{"formula": "Pm-3m Sr3SnO(100) on Fm-3m NdS(100)", "xc": "r2SCAN+rVV10", "work of separation [J m⁻²]": 0.890, "minimum interfacial distance [Å]": 3.09, "V_CPD [eV]": 0.987}
{"formula": "RbGeI3(100) (Pm-3m) on top of SrS(100) (Fm-3m)", "xc": "r2SCAN+rVV10", "work of separation [J m⁻²]": 0.342, "minimum interfacial distance [Å]": 2.53, "interface dipole (ID) [eV]": 1.84}
{"formula": "Ir(001)/Sr-ended SrHfO3(010) interface", "xc": "r2SCAN+rVV10", "remark": "this method failed a lab check: a work of adhesion's change between two substrates", "work of separation [J m⁻²]": 1.37, "W_ad (capped at 2γ_metal) [J m⁻²]": 1.37, "wetting angle θ [deg]": 128}
{"formula": "ZrN(100) (Fm-3m) on top of MgTe(10-10) (P63mc)", "xc": "r2SCAN+rVV10", "remark": "this method failed a lab check: work of separation", "work of separation [J m⁻²]": 0.70}
{"formula": "Pt(100) (Fm-3m) on top of Pb(100) (Fm-3m)", "xc": "r2SCAN+rVV10", "work of separation [J m⁻²]": 3.17, "minimum interfacial distance [Å]": 2.73, "V_CPD [eV]": 1.87}
{"formula": "CdCN2(01-12) (R-3m) on top of CaO(100) (Fm-3m)", "xc": "r2SCAN+rVV10", "work of separation [J m⁻²]": 0.851, "minimum interfacial distance [Å]": 2.36, "interface dipole (ID) [eV]": 1.23}
{"formula": "Fm-3m TaC(100) on Cmcm TiSi2(010)", "xc": "r2SCAN+rVV10", "work of separation [J m⁻²]": 2.59, "minimum interfacial distance [Å]": 1.94, "V_CPD [eV]": -0.196}
{"formula": "Ti(0001)/ZnF2(110) interface", "xc": "r2SCAN+rVV10", "remark": "this method failed its lab check", "work of separation [J m⁻²]": 2.21, "W_ad (capped at 2γ_metal) [J m⁻²]": 2.21, "wetting angle θ [deg]": 95}
{"formula": "ZnO(11-20) (P63mc) on top of Bi2MoO6(100) (Pca21)", "xc": "r2SCAN+rVV10", "work of separation [J m⁻²]": 1.49, "minimum interfacial distance [Å]": 1.95, "interface dipole (ID) [eV]": -0.443}
{"formula": "Y2MoO6(010) (C2/c) on top of Rb2S(110) (Fm-3m)", "xc": "r2SCAN+rVV10", "work of separation [J m⁻²]": 0.72, "minimum interfacial distance [Å]": 2.63, "interface dipole (ID) [eV]": 2.02}
{"formula": "I4/mmm MoSi2(001) on I4/mmm Ca4Sb2O(001)", "xc": "r2SCAN+rVV10", "remark": "this method failed a lab check: work of separation", "work of separation [J m⁻²]": 1.07}
{"formula": "NbP(103) (I41md) on top of Au2O3(100) (Fdd2)", "xc": "r2SCAN+rVV10", "remark": "this method failed a lab check: work of separation", "work of separation [J m⁻²]": 3.28}
{"formula": "Pm-3m SrMg(110) on P2/c InNbO4(110)", "xc": "r2SCAN+rVV10", "remark": "this method failed a lab check: work of separation", "work of separation [J m⁻²]": 2.52}
{"formula": "NiAl(110)/NaF(110) interface", "xc": "r2SCAN+rVV10", "remark": "this method failed a lab check: a work of adhesion's change between two substrates", "work of separation [J m⁻²]": 0.71, "W_ad (capped at 2γ_metal) [J m⁻²]": 0.71, "wetting angle θ [deg]": 130}
{"formula": "MgO(100) (Fm-3m) on top of RbHoSe2(0001) (R-3m)", "xc": "r2SCAN+rVV10", "work of separation [J m⁻²]": 0.158, "minimum interfacial distance [Å]": 3.59, "interface dipole (ID) [eV]": 0.214}
{"formula": "Pnma PrScO3(101) on Cmcm AgCuS(110), fit 2", "xc": "r2SCAN+rVV10", "work of separation [J m⁻²]": 1.15, "minimum interfacial distance [Å]": 2.03, "interface dipole (ID) [eV]": -1.50}